r2SCAN + spin-orbit coupling gives hole carriers in SrTiO<sub>3</sub> (space group P4mm, #99) a Seebeck coefficient S at T = 900 K and doping concentration 1e+18 cm⁻³ of 840 uV/K, a Seebeck coefficient S at T = 900 K and doping concentration 1e+19 cm⁻³ of 642 uV/K, a Seebeck coefficient S at T = 900 K and doping concentration 1e+20 cm⁻³ of 444 uV/K and a Seebeck coefficient S at T = 900 K and doping concentration 1e+21 cm⁻³ of 249 uV/K.